DFT results

[PET-MAD-S 1.6+D3(BJ) (machine-learned potential)] ordered AgBr0.5I0.5, ultrathin sheet, bilayer, one layer rotated by 180°, I directly above Ag: interlayer binding energy of the bilayer = 0.237 J/m²